Calculated properties

formula & space group & case & functional & remark & result \\
\hline
GaCrTaC & P3̄m1 & Ge_C center (next to 6 Cr), site fraction 1/8 & DFT (r2SCAN) & doubtful: the cells may be in different spin or electronic states, so their differences needn't come from the stated change & density of states within about 0.4 eV of the Fermi energy 0.474 states/eV per atom \\
CdI2-type ZrTe₂ & - & Pb_Zr center, site fraction 1/9 & DFT (r2SCAN) & - & density of states within about 0.4 eV of the Fermi energy 0.330 states/eV per atom \\
BiSn₃Rh₄Sr₂ & P4̄m2 & v_Sr⁰ center, supercell of 30 atoms & optB88-vdW & - & density of states within about 0.4 eV of the Fermi energy 0.591 states/eV per atom \\
ZnAgMn & P4/nmm & Mn_Zn⁰ center, supercell of 24 atoms & vdW-DF2 & doubtful & density of states within about 0.4 eV of the Fermi energy 0.680 states/eV per atom; spin polarisation near the Fermi level 1.11 %; net μ_spin per cell 3.197 μB; maximum atom-resolved spin moment 3.084 μB \\